DFT results

When Sn$_{3}$La$_{5}$ [P6$_{3}$/mcm] is calculated with PBEsol, the volume of the conventional unit cell (Z = 2) is 525.0 Å³. We ran r2SCAN on WLa$_{3}$N$_{5}$ [Amm2] and found that its conventional cell volume is 282.2 Å³ and its number of formula units Z is 2. We ran r2SCAN on hafnium germanate [I4$_{1}$/amd] and found that its unit cell volume is 278.4 Å³ and its number of atoms in the cell is 24. We ran PET-OMat-S (machine-learned potential) on IrCo2NiSi8 [R3m] and found that its volume of the conventional unit cell (hexagonal axes, 36 atoms) is 491.0 Å³ and its volume per atom is 13.64 Å³. When Sr2Li2AsPO8 [Amm2] is calculated with PBEsol, the unit cell volume is 378.8 Å³, the number of atoms in the cell is 28 and the volume per atom is 13.53 Å³. We ran r2SCAN on double perovskite strontium yttrium tantalate and found that its unit cell volume is 281.8 Å³ and its number of formula units Z is 2. We ran r2SCAN on ZnCa$_{3}$ [Cmcm] and found that its unit-cell volume (16 atoms) is 550.5 Å³ and its volume per atom is 34.41 Å³. When ordered GaSb$_{0.875}$P$_{0.125}$ [F$\bar{4}$3m] is calculated with r2SCAN, the cell volume V (64 atoms) is 1772 Å³. When C$_{15}$Bi$_{2}$O$_{15}$W$_{3}$ [P$\bar{1}$] is calculated with LDA, the unit cell volume is 1049 Å³, the number of atoms in the cell is 70 and the volume per atom is 14.98 Å³. When Ag$_{3}$Y$_{2}$Ba [P4/mmm] is calculated with PET-OMat-S (machine-learned potential), the unit cell volume is 163.3 Å³, the number of formula units Z is 1 and the volume per atom is 27.21 Å³. When Ni$_{3}$PdSc$_{4}$ [R$\bar{3}$m] is calculated with PBEsol, the unit cell volume (hexagonal axes, Z = 3) is 379.9 Å³. When Hf$_{3}$WS$_{8}$ [Imm2] is calculated with PBE+D3(BJ), the cell volume V (Z = 2) is 483.4 Å³. When InCu7O4 [C2/m] is calculated with MACE-MPA-0 (machine-learned potential), the cell volume V (Z = 2) is 346.5 Å³. When AgTaS2 [P63mc] is calculated with r2SCAN+rVV10, the cell volume V is 142.6 Å³ and the number of formula units Z is 2. We ran rev-vdW-DF2 on Pt$_{2}$Zr$_{2}$Se$_{5}$Te$_{3}$ [P3m1] and found that its unit-cell volume (12 atoms) is 297.7 Å³. We ran r2SCAN on Zn$_{4}$CaSi$_{3}$ [P4/mmm] and found that its cell volume V is 139.4 Å³, its number of atoms in the cell is 8 and its volume per atom is 17.42 Å³. We ran PBEsol on Pb$_{2}$HgCa$_{4}$ [R$\bar{3}$m] and found that its cell volume (hexagonal axes, 21 atoms) is 653.3 Å³. When GeSb$_{4}$Te$_{4}$ [P$\bar{3}$m1] is calculated with PBE, the unit cell volume (Z = 1) is 286.3 Å³. When CdBiO$_{2}$Cl [P2$_{1}$/m] is calculated with SCAN, the unit cell volume is 188.7 Å³, the number of formula units Z is 2 and the volume per atom is 18.87 Å³. When CoCO3 [R-3c] is calculated with optB88-vdW, the unit cell volume (hexagonal axes, 30 atoms) is 280.2 Å³. When Ca2ICl3 [Cm] is calculated with r2SCAN+rVV10, the volume of the conventional unit cell is 756.7 Å³ and the number of formula units Z is 4. We ran PBEsol on SnCdNaKS$_{4}$ [I$\bar{4}$] and found that its unit cell volume (Z = 2) is 420.1 Å³ and its volume per atom is 26.25 Å³. We ran r2SCAN on GaPdHf [P$\bar{6}$2c] and found that its cell volume is 306.7 Å³ and its number of atoms in the cell is 18. We ran PBE on Al6Se7 [P21/m] and found that its volume of the unit cell is 564.2 Å³, its number of formula units Z is 2 and its volume per atom is 21.70 Å³. We ran OFR2 on rock-salt strontium monoxide [Fm$\bar{3}$m] and found that its unit-cell volume is 135.6 Å³ and its number of atoms in the cell is 8. We ran r2SCAN on cadmium(II) selenide [Fm$\bar{3}$m] and found that its volume of the conventional unit cell (Z = 4) is 183.8 Å³ and its volume per atom is 22.97 Å³. We ran r2SCAN on tungsten digermanide [Pnma] and found that its cell volume V is 188.8 Å³ and its number of formula units Z is 4. We ran RPBE on rock-salt germanium(II) selenide and found that its conventional cell volume is 187.3 Å³, its number of formula units Z is 4 and its volume per atom is 23.41 Å³. When Ac$_{4}$Ca$_{5}$C$_{2}$ [Immm] is calculated with r2SCAN+rVV10, the cell volume is 855.6 Å³ and the number of formula units Z is 2. We ran HSE06+D3(BJ) on AuGeSeS2 [C2/m] and found that its unit cell volume (Z = 4) is 438.8 Å³. When tetragonal Au2ZnSnS4 [I-42m, No. 121] is calculated with PBEsol, the conventional cell volume (Z = 2) is 353.5 Å³. When WLu$_{2}$O$_{6}$ [P4$_{2}$/mnm] is calculated with PBE, the unit cell volume is 238.7 Å³ and the number of atoms in the cell is 18.